First-principles data

Calculations on Sb4O4SeS (Pm) with rVV10 yield a conventional cell volume of 220.3 Å³ and a number of atoms in the cell of 10.
Calculations on LiMgCoPb (No. 216) with MACE-MPA-0 (machine-learned potential) yield a cell volume of 266.5 Å³ and a number of formula units Z of 4.
With HISS, we obtain for Hg4Se2STe (Pm) a unit cell volume of 234.6 Å³, a number of atoms in the cell of 8 and a volume per atom of 29.33 Å³.
With PET-OMAD-S (machine-learned potential), we obtain for TaGe2 (P4/nmm) a unit cell volume (6 atoms) of 99.76 Å³.
With DFT (r2SCAN), we obtain for La3NiSb6 (C2/m) a unit cell volume (Z = 4) of 1152 Å³ and a volume per atom of 28.79 Å³.
With Stillinger-Weber (force field), we obtain for wurtzite ZnTe (P63mc) a unit-cell volume (4 atoms) of 113.5 Å³.
Calculations on SrCrO₄ (No. 88) with DFT (r2SCAN) yield a volume of the unit cell of 331.9 Å³ and a number of formula units Z of 4.
With DFT (r2SCAN), we obtain for Zr₂B₂N (No. 187) a unit cell volume of 110.0 Å³, a number of atoms in the cell of 10 and a volume per atom of 11.00 Å³.